Calculated properties

PET-OMat-S+D3(BJ) (machine-learned potential) run on HfSnSeS3 [C2/m] finished: unit cell volume (Z = 4) = 551.4 Å³
DFT (r2SCAN) run on tetragonal BaZn2GeAl [I4mm] finished: unit cell volume = 220.0 Å³, number of atoms in the cell = 10
DFT (PBEsol) run on hexagonal trisodium phosphide finished: unit cell volume = 184.6 Å³, number of formula units Z = 2
DFT (PBEsol) run on orthorhombic WSi3C4 [Amm2] finished: unit cell volume (Z = 2) = 177.3 Å³
hybrid DFT (HSE06) run on tetragonal K2HgSnTe4 [I-42m] finished: unit cell volume = 568.0 Å³, number of atoms in the cell = 16
DFT (r2SCAN) run on rhombohedral Th3Ga2S2 [R-3m] finished: unit cell volume (hexagonal axes, 21 atoms) = 484.7 Å³
GFN1-xTB (tight binding) run on trigonal GeSi3 [P3m1] finished: unit cell volume (4 atoms) = 90.24 Å³
hybrid DFT (HSE06) run on trigonal Ti5Mo [P-3m1] finished: unit cell volume = 99.23 Å³, number of formula units Z = 1, volume per atom = 16.54 Å³
r2SCAN+rVV10 run on hexagonal germanium ditelluride [P63mc] finished: unit cell volume (6 atoms) = 163.7 Å³
DFT (PBEsol) run on hexagonal GdAgGe [P-62m] finished: unit cell volume (9 atoms) = 183.0 Å³, volume per atom = 20.33 Å³
hybrid DFT (HSE06) run on monoclinic TiMo2Si2Ge4 [C2] finished: unit cell volume (18 atoms) = 260.9 Å³, volume per atom = 14.50 Å³
hybrid DFT (HSE06) run on ZrRhAl5 [P4/mmm] finished: unit cell volume = 117.5 Å³, number of formula units Z = 1
DFT (r2SCAN) run on rhombohedral Li17Zr9N17 [R3m] finished: unit cell volume (hexagonal axes) = 1294 Å³, number of formula units Z = 3
DFT (PBE) run on orthorhombic NaScBi2As2 [Pmm2] finished: unit cell volume (6 atoms) = 158.0 Å³
DFT (PBEsol) run on rhombohedral MnRu2Li [R-3m] finished: unit cell volume (hexagonal axes) = 142.0 Å³, number of atoms in the cell = 12
OFR2 run on L12 FePd3 [Pm-3m] finished: unit cell volume (4 atoms) = 56.44 Å³, volume per atom = 14.11 Å³
DFT (r2SCAN) run on monoclinic Ca2Rh2Zn3 [C2/m] finished: unit cell volume (14 atoms) = 268.0 Å³
DFT (PBEsol) run on orthorhombic Hg2TeS [Fmmm] finished: unit cell volume = 804.8 Å³, number of atoms in the cell = 32
DFT (LDA) run on Hf3TiO8 [I-42m] finished: unit cell volume = 250.8 Å³, number of atoms in the cell = 24, volume per atom = 10.45 Å³
DFT (PBE) run on orthorhombic CsAsO3 [Pbcm] finished: unit cell volume = 488.4 Å³, number of atoms in the cell = 20
HSE06+D3(BJ) run on monoclinic TiSnSe4 [C2/m] finished: unit cell volume = 273.1 Å³, number of atoms in the cell = 12
HISS run on monoclinic NbMoW12Al2 [C2/m] finished: unit cell volume (Z = 2) = 500.5 Å³
r2SCAN+D3(BJ) run on rhombohedral ZrSn2S6 [R-3] finished: unit cell volume (hexagonal axes, Z = 3) = 627.5 Å³, volume per atom = 23.24 Å³
MACE-MPA-0 (machine-learned potential) run on rhombohedral LuSc2AlO6 [R3] finished: unit cell volume (hexagonal axes, 30 atoms) = 345.3 Å³